When C19H13BrO3S [No. 2] is calculated with r2SCAN+rVV10, the theoretical Eg^dir is 2.94 eV.